When S on Se's site in Na2Se3 (space group Pnma) (site 4c at 0.25 0.25 0.84, in the growth that favours it most) is calculated with r2SCAN with HSE06 band edges (remark: further charges may be stable), the formation energy (charge 0, Fermi level at VBM) is 0.07 eV.

We ran GGA-PBEsol on N substituting for O in Ba2CoWO6 (space group Fm-3m) (8.33% N) and found that its density of electronic states g(E) within roughly 0.4 eV on either side of the Fermi level is 0.369 states/eV per atom, its spin polarisation in the vicinity of the Fermi level is -66.46 %, its net spin magnetization integrated over the cell is 5.695 Bohr magnetons and its maximum site-projected spin moment is 2.676 Bohr magnetons.

We ran r²SCAN on intermetallic Cr3RuRh2 (space group P4/mmm, no. 123) and found that its density of electronic states at εF is 1.08 per eV per atom.

We ran GGA-PBEsol on Sn4PbSeTe4 (space group I4mm, no. 107) (+1% isotropic strain within the (100) plane) and found that its lowest optical-branch frequency at the BZ center (negative for an imaginary mode) is -63.76 1/cm.

We ran r²SCAN on BaPt5Ge2 (barium platinum germanide) (space group Immm, no. 71) and found that its bulk modulus B is 144 GPa.

When NbSiAs (space group P4/nmm, no. 129) (-1% isotropic strain within the (110) plane) is calculated with HSE03, the density of electronic states g(E) within roughly 0.2 eV on either side of the Fermi level is 0.196 states/eV per atom, the strain-induced change in total energy is 4.268 meV per atom and the mean in-plane normal stress in the tension-positive convention is -4.452 GPa.

We ran r²SCAN on YCuZrS4 (yttrium copper zirconium sulfide) (space group Imma, no. 74) (remark: may be too low, without LO-TO splitting) and found that its maximum phonon frequency is 361 1/cm.

When Os3H2C8O8S2 (space group C2/c, no. 15) is calculated with r2SCAN+rVV10, the absolute value of the nuclear quadrupole coupling constant of sulfur is 9.18 MHz and the S NQR frequency ν_NQR (highest line) is 4.89 MHz.

When β-wolfram (absolute temperature 600 K) is calculated with r²SCAN (remark: metallic, and in good metals electrons carry most of the heat; by r2SCAN, their part is 58 W/(m K) at 300 K; the lattice part leaves out scattering by electrons, so may be too high), the κ_lat is 34 W/m-K, the lattice thermal conductivity without isotope scattering is 36 W/m-K, the lattice thermal conductivity κL for 100 nm grains is 21 W/m-K, the phononic thermal diffusivity is 14 mm²/s, the constant-volume volumetric heat capacity ρc_v is 2.54 MJ/(m³ K) and the heat-capacity-weighted anharmonic linewidth (% of frequency) is 0.22.

We ran r2SCAN+rVV10 on Pt2SeO5 (space group P-1, no. 2) and found that its mean atomic volume is 13.7 Å³/atom.

We ran HSE on intermetallic LaPt10Bi (space group Pmmm, no. 47) and found that its theoretical bandgap energy is 0.00 eV.

We ran r2SCANh on Ga16Ge7CS8 (space group I-4) and found that its theoretical bandgap energy is 1.56 eV.

When K3BaCu7S6 (potassium barium copper sulfide) (space group C2/m, no. 12) is calculated with r²SCAN, the elastic constant C46 is 7.6 GPa.

When Rb2AgNp3S8 (rubidium silver neptunium sulfide) (space group P1, no. 1) is calculated with r2SCAN+rVV10, the E_f is -1.49 eV atom⁻¹.

We ran r²SCAN on YRhSi2 (space group R-3m) and found that its bulk modulus B is 132 GPa.

When the a-HfO2/InW interface is calculated with r2SCAN with HSE06 band edges (remark: a learned potential made the glass; doubtful), the hole injection barrier is 3.874 eV.

When intermetallic Mg5In (space group Cm, no. 8) is calculated with r²SCAN, the ρλ figure of merit along the worst transport axis is 13.4 ×10⁻¹⁶ Ω m².

When Al2Cu2SeS3 (space group C2, no. 5) (absolute temperature 300 K) is calculated with r²SCAN, the 50% quantile of the κL-weighted phonon frequency distribution for a 100 nm grain size is 50 1/cm and the 90% quantile of the κL-weighted phonon frequency distribution for a 100 nm grain size is 138 1/cm.

When NaLi2BiBr6 (sodium lithium bismuth bromide) (space group R3, no. 146) is calculated with GGA-PBEsol, the lowest optical-branch frequency at the BZ center (negative for an imaginary mode) is 50.44 1/cm, the average ε∞ is 4.120, the static refractive index n(0) averaged over directions is 2.030 and the optical anisotropy Δn (ne − no) is -0.042.

When PtInGe (platinum indium germanide) (space group P4/nmm, no. 129) is calculated with r²SCAN, the first-neighbor distance r(Pt–Ge) is 2.58 angstrom and the first-neighbor distance r(Pt–In) is 2.80 angstrom.

When the point defect V_O^0 in CaCu3Ir4O12 (calcium copper iridium oxide) (space group Im-3, no. 204) (O-rich growth conditions) is calculated with r²SCAN, the unrelaxed defect formation energy is 3.65 eV and the total moment difference (final − initial) is 0.0 Bohr magnetons.

We ran r2SCAN+rVV10 on VGaAl2 (space group I-4m2) and found that its total magnetic moment per atom is 0.00 μB per atom.

We ran r²SCAN on amorphous Zr82Sr18 oxide (remark: a learned potential made the glass) and found that its static dielectric constant is 22.1.

We ran r2SCAN+rVV10 on amorphous C81H19 at 3.125 g/cm³ (remark: a learned potential made the glass; the glass is under strong stress; this method failed its lab check; its conductivities tend to be low) and found that its Allen-Feldman thermal conductivity at 100 K is 0.437 W/m-K, its Allen-Feldman thermal conductivity at 150 K is 0.870 W/m-K, its Allen-Feldman thermal conductivity at 200 K is 1.33 W/m-K, its Allen-Feldman thermal conductivity at 250 K is 1.77 W/m-K, its Allen-Feldman thermal conductivity at 400 K is 2.79 W/m-K and its Allen-Feldman thermal conductivity at 500 K is 3.23 W/m-K.